DFT results

KSiO₂H (space group Cmcm) by DFT-PBEsol -> volume of the conventional unit cell 479.2 Å³, number of atoms in the cell 20
zinc blende ZnS (space group F4̄3m) by DFT-PBEsol -> volume of the conventional unit cell (8 atoms) 153.6 Å³
La₃Ti₂FeO₉ (space group P4/mmm) by DFT-PBEsol -> volume of the conventional unit cell 173.9 Å³, number of atoms in the cell 15
zinc blende aluminum phosphide by DFT-PBE -> volume of the conventional unit cell (Z = 4) 166.9 Å³
NaAlP₂Se₆ (space group C2) by r2SCAN+D3(BJ)-ATM -> volume of the conventional unit cell (20 atoms) 487.8 Å³, volume per atom 24.39 Å³
LaLuO3 (space group P3m1) by DFT-PBE -> volume of the conventional unit cell (5 atoms) 74.65 Å³
wurtzite GaP (space group P63mc) by DFT-PBE -> volume of the conventional unit cell (4 atoms) 83.44 Å³
ZrSnO₄ (space group I4₁/a) by DFT-PBEsol -> volume of the conventional unit cell (Z = 4) 272.7 Å³
SrCaLa₂Ir (space group P4/mmm) by DFT-r2SCAN -> volume of the conventional unit cell (5 atoms) 190.0 Å³
PaIn (space group P4/mmm) by DFT (LDA) -> volume of the conventional unit cell (Z = 1) 45.46 Å³
AlHBr (space group Immm) by DFT-PBEsol -> volume of the conventional unit cell 256.3 Å³, number of atoms in the cell 12
PbO-type iron telluride by PBE+D3 -> volume of the conventional unit cell 81.72 Å³, number of formula units Z 2